First-principles data

## Rh-Ni compound Rh3Ni (I4/mmm)
PET-OMat-S (machine-learned potential) results
remark: without LO-TO splitting
highest zone-center phonon: 233 cm⁻¹

## In6WO12 (indium tungsten oxide) (R-3)
r2SCAN meta-GGA results
shear modulus: 69.6 GPa
Young's modulus: 184 GPa
Poisson ratio: 0.32
density: 7.55 g/cm³
hydrostatic bulk modulus: 174 GPa
universal anisotropy index: 0.36